Formula; Symmetry; System; Theory; Remark; Result
intermetallic Rh2PtIn3; P-3m1, #164; -; r2SCAN; -; "interband ε2 (0.5 eV) 51; interband ε2 (0.75 eV) 20; interband ε2 (1 eV) 14; interband ε2 (1.25 eV) 12; interband ε2 (1.5 eV) 11; interband ε2 (2 eV) 11"
MoWSeS3; P3m1, #156; at 600 kelvin; r2SCAN+rVV10; -; "frequency below which heat is carried in 100 nm grains (50%) 109 cm-1; frequency below which heat is carried in 100 nm grains (90%) 158 cm-1"
MnRb2Br3Cl; Ama2, #40; -; r2SCAN+U+rVV10; -; "effective density of valence states at 300 K 2e+20 per cm³; distance to the next valence band of its spin 0.00 eV; distance to the valence top of the other spin 0.48 eV"
TbSF; P4/nmm, #129; Mg_Tb, at the allowed chemical potentials that minimize its formation energy; r2SCAN with HSE06 band edges; further charges may be stable; formation energy with Fermi level in mid gap 1.23 eV
TiTaWAg; P4mm; -; r2SCAN; -; "resistivity times mean free path, ρλ (in the basal plane) 10.09 10⁻¹⁶ Ω m²; resistivity times mean free path, ρλ (along c) 8.406 10⁻¹⁶ Ω m²"
WTaS3Se; P3m1, #156; -; PBEsol; -; density of states within about 0.4 eV of the Fermi level 0.345 states/eV per atom
4H-SiC; -; nearest-neighbor C_i–Sc_Si pair; r2SCAN; -; "binding energy (positive if they attract) (Sc_Si(-1) + C_i(+2) → Sc_Si–C_i(+1)) 1.65 eV; binding energy (positive if they attract) (Sc_Si(-1) + C_i(+1) → Sc_Si–C_i(0)) 1.07 eV; binding energy (positive if they attract) (Sc_Si(-1) + C_i(0) → Sc_Si–C_i(-1)) 0.53 eV; binding energy (positive if they attract) (Sc_Si(-1) + C_i(-1) → Sc_Si–C_i(-2)) 0.42 eV"
intermetallic NiCuAuZn; Pmmm, #47; -; PBEsol + spin-orbit coupling; -; resistivity at 300 K 6.1 μΩ cm
Hf4Si3Ge; Pm, #6; -; SCAN; doubtful: it includes the strain energy of another functional's geometry; formation energy -0.78 eV per atom
intermetallic Ca2La2Ir; P4/mmm, #123; -; vdW-DF-C09; -; lowest optical phonon at the zone centre (negative if imaginary) 60.15 cm⁻¹
trigonal Te(10-10) with an orthorhombic SiSe2(010) overlayer; -; -; r2SCAN+rVV10; -; "work of separation 0.19 J/m²; shortest distance across 3.48 Å; interface dipole -0.12 eV"
magnesium cobalt sulfide MgCo2S4; Fd-3m, #227; -; r2SCAN; -; bulk modulus 107 GPa
magnesium cadmium telluride Mg3CdTe4; P-43m, #215; H_i, at the allowed chemical potentials that minimize its formation energy; r2SCAN+rVV10 with HSE06 band edges; -; formation energy with Fermi level at valence band top (charge -1) 3.41 eV
intermetallic Fe4GaAl3; Pmmm, #47; double counting: fixed, kelvin: 600; r2SCAN+DMFT at 600 K with a fixed double counting, paramagnetic; -; paramagnet's gap by DMFT 0.0 eV
intermetallic Ta3Ru4Sn; Pmmm, #47; -; r2SCAN; -; "states at the Fermi level per eV per atom of its element (Ta 5d) 0.87; states at the Fermi level per eV per atom of its element (Ru 4d) 0.69; states at the Fermi level per eV per atom of its element (Sn 5s) 0.13; states at the Fermi level per eV per atom of its element (Sn 5p) 0.14"
intermetallic Sc4PdInAl2; R-3m, #166; -; r2SCAN; -; "quadrupole coupling size (In) 42.5 MHz; highest NQR line (In) 7.08 MHz; field gradient Vzz (Al) 0.16 ×10²¹ V/m²; field gradient's asymmetry (Al) 0.00; quadrupole coupling size (Al) 0.567 MHz; highest NQR line (Al) 0.170 MHz"